DFT results

r²SCAN gives Sc3CO2 (space group Immm) a total spin moment of 0.00 μB per formula unit.

r²SCAN+U predicts that Hg2NpBr4 (space group P-1) has a total spin moment of 4.00 μB per formula unit.